- FeCo3 (Pm-3m): r2SCAN magnetic moment 8.2 μB/formula unit
- Pt₄Pd₄Nb (I4/mmm): r2SCAN magnetic moment 0.00 μB/formula unit